Computed values

- Li3Ni2Co2O8 (P-1, #2): DFT-HSE06 largest absolute integrated magnetization in any Ni atomic sphere 1.24 μ_B, largest absolute integrated magnetization in any Co atomic sphere 0.97 μ_B, largest absolute integrated magnetization in any O atomic sphere 0.14 μ_B
- Ti3VIn2C2 (P3m1, #156): DFT-r2SCAN highest spin moment in any atom-centred sphere 0.58 μ_B